First-principles data

Within MS1, ordered Sn0.4Ge0.6Se0.4Te0.2S0.4 (#8) (remark: doubtful: it includes the strain energy of another functional's geometry) is found to have an energy of mixing from Sn2Ge3Se2Te3 and Sn2Ge3Se2S3 in the Cm structure of 4.284 meV/atom.